| Crystal | Space group | System | Method | Remark | Result |
|---|---|---|---|---|---|
| TlCaIO6 | P-31c | - | r2SCAN meta-GGA | - | thallium electric field gradient (Vzz) 19.3 ×10²¹ V/m²; quadrupole asymmetry parameter for thallium 0.00; calcium electric field gradient (Vzz) 0.31 ×10²¹ V/m²; quadrupole asymmetry parameter for calcium 0.00; Ca quadrupolar coupling constant CQ (absolute value) 0.309 MHz; highest ν_NQR(Ca) 0.066 MHz |
| intermetallic Pd8Cu2Al | C2/m | - | r2SCAN meta-GGA | - | palladium 4d density of states at the Fermi energy per eV per palladium atom 0.92; copper 3d density of states at the Fermi energy per eV per copper atom 0.24; aluminum 3p density of states at the Fermi energy per eV per aluminum atom 0.17 |
| intermetallic CdScPdNi | P-43m | - | AM05 | doubtful: it includes the strain energy of another functional's geometry | energy relative to the F-43m ordering 25.04 meV atom⁻¹ |
| intermetallic AlSc2In | Cmcm | - | r2SCAN+rVV10+SOC | - | ΔHf -0.5 eV atom⁻¹ |
| YLuNi4Sb2 | P-3m1 | 2 + 2 superlattice | PET-OMat-S (machine-learned potential) | - | ΔHf -0.6 eV atom⁻¹ |
| hafnium platinum carbide (Hf2Pt6C) | Fm-3m | - | PET-OMat-S (machine-learned potential) | without LO-TO splitting | ω_max(Γ) 429 1/cm |
| KGeO(PO4) | Pna2_1 | substitutional antimony on the germanium site (Sb_{Ge}), 4a site at x = 0.13, y = 0.5, z = 0.56, growth conditions giving the lowest defect formation energy | r2SCAN with HSE06 band edges | - | E_form at the VBM (q = +1) -2.83 eV; E_form at the VBM (q = 0) 1.37 eV; E_form at the VBM (q = -1) 5.04 eV |
| thallium uranium fluoride (Tl3UF8) | I4/mmm | - | r2SCAN+U | - | CBM effective mass 38.00 mₑ |
| intermetallic Ba2Pd6AuBi | R-3 | - | r2SCAN meta-GGA | - | avg. Bader vol. (Ba) 27.7 Å³; avg. Bader vol. (Pd) 21.2 Å³; avg. Bader vol. (Au) 22.9 Å³; avg. Bader vol. (Bi) 27.6 Å³ |
| Ag3Cu4 | R-3m | (11-20) surface, 5.5 Å film | DFT (PBEsol) | doubtful: the k-mesh, or the interpolation on it, may be too coarse | average DOS within approximately ±0.2 eV of the Fermi level 0.331 states/eV per atom |
| intermetallic LiTiPtTl | F-43m | - | PET-OMat-S (machine-learned potential) | - | bulk modulus 118 GPa |
| NpO2I | P2_1/m | - | HSE06 hybrid DFT | - | calculated band gap 1.3 eV |
| barium tin telluride (BaSn2Te3) | C2/c | - | DFT (PBEsol) | - | calculated band gap 0.5 eV |
| copper mercury gallium selenide (CuHg2GaSe4) | I-42m | - | DFT (PBEsol) | - | bulk modulus 60 GPa |
| niobium iron phosphide (NbFeP) | Pnma | - | r2SCAN meta-GGA | - | energy of the highest-frequency phonon mode 55 meV |
| inverse spinel Zn2SnO4 | Imma | zinc vacancy defect (Vac_{Zn}), direct coordinates 0.25 0.25 0.25, Wyckoff symbol 4c | r2SCAN with HSE06 band edges | further charges may be stable | PL FWHM (300 K, electron capture, initial charge -1) 0.56 eV |
| intermetallic Ba3Pd3In | Cmcm | - | r2SCAN meta-GGA | - | C_abs/V of a small sphere in water (400–700 nm) 25 μm²/μm³; C_abs/V of a small sphere in water (700–1350 nm) 8.0 μm²/μm³ |
| (NH4)2CrF5·6H2O | P-3c1 | - | r2SCAN+U+rVV10 | - | ab-plane effective electron mass 35 mₑ; effective mass of electrons along the crystallographic c axis 27 mₑ |
| lead gold iodide (Pb2AuI7) | P-1 | - | r2SCAN+rVV10 | - | elastic constant C11 27.0 GPa; elastic constant C12 12.2 GPa; elastic constant C13 11.9 GPa; elastic constant C22 21.6 GPa; elastic constant C23 12.3 GPa; elastic constant C33 49.7 GPa |
| indium gallium aluminum arsenide (In3Ga4AlAs8) | Pm | +1% (010) biaxial strain | PET-OMat-S (machine-learned potential) | - | volume 26 Å³ per atom |
| intermetallic BaMgAu2Ga2 | P-3m1 | - | r2SCAN meta-GGA | - | electron occupation of the 4p subshell per gallium atom 2.9; normalized first moment of the occupied Ga 4p projected density of states about EF -2.74 eV |
| RbNaMgSb | P4/nmm | - | r2SCAN meta-GGA | - | minimum ħω_p over polarizations 0.03 eV; ωp,mid/ωp,max (principal values) 1; integrated solar absorptance A_sol of an optically flat surface 67 %; quasi-static Q_LSPR (−ε1/ε2) at 555 nm 0.00; optical reflectivity at a wavelength of 555 nm 17 % |
| Hg4Te3Se | P-43m | - | optB88-vdW | - | volume 34 Å³ per atom |
| InAl4P3As2 | R3m | - | r2SCAN meta-GGA | - | static dielectric constant κ 10 |